Calculated properties

## SrAuP (space group I-4m2)
DFT (r2SCAN) results
formation energy: -0.96 eV/atom

## CaC3H3Br2 (space group P-3)
DFT (r2SCAN) results
computed band gap: 2.41 eV

## C10H12CdN4O4 (space group P-1)
r2SCAN+rVV10 results
layer spacing in the crystal: 6.06 Å
shortest contact between layers: 2.50 Å

## BeCdSn2As4 (space group I-4), Li replacing Be
r2SCAN+rVV10 with HSE06 band edges results
transition level above valence band (0/-1): 0.02 eV
transition level below conduction band (0/-1): 0.81 eV

## NaSr2LaTe4 (space group P2/m)
DFT (r2SCAN) results
electron effective mass: 0.45 m_e

## P4SeS (space group P-1)
rVV10 results
shear modulus (Hill average): 16.33 GPa
Young's modulus (Hill average): 39.97 GPa
highest zone-centre vibration of the computed cell: 482.6 cm⁻¹
energy of mixing from P2Se and P2S in the C2/m structure: -1.750 meV/atom
Poisson's ratio (Hill average): 0.224

## RuPS (space group P21/c), Ru vacancy
r2SCAN with HSE06 band edges results
remark: further charges may be stable
zero phonon line (hole capture at charge 0): 0.67 eV
relaxation energy (hole capture at charge 0): 0.12 eV
mean phonon energy (hole capture at charge 0): 34 meV
lower bound on the Huang Rhys factor (hole capture at charge 0): 3.5
classical barrier to nonradiative capture (hole capture at charge 0): 0.66 eV
emission peak if radiative (hole capture at charge 0): 0.56 eV

## Sc3AuGe3 (space group C2/m)
DFT (r2SCAN) results
resistivity times mean free path along worst axis: 42.7 ×10⁻¹⁶ Ω m²

## NiAl2 (space group Fm-3m)
DFT (r2SCAN) results
shear modulus: 57.6 GPa
Young's modulus: 150 GPa

## B3AlP3Sb (space group Cm)
hybrid DFT (HSE06) results
remark: without LO-TO splitting
highest zone-center phonon: 762 cm-1

## ScSnH5 (space group Immm)
DFT (PBEsol) results
density of states within about 0.2 eV of the Fermi level: 0.127 states/eV per atom

## molybdenum(IV) fluoride (MoF4) (space group P1)
r2SCAN+U+rVV10 and HSE06 results
remark: signs depend on the cell's orientation
piezoelectric stress coefficient (e21): -0.04 C/m²
piezoelectric stress coefficient (e22): -0.01 C/m²
piezoelectric stress coefficient (e23): 0.00 C/m²
piezoelectric stress coefficient (e24): 0.01 C/m²
piezoelectric stress coefficient (e25): 0.00 C/m²
piezoelectric stress coefficient (e26): 0.03 C/m²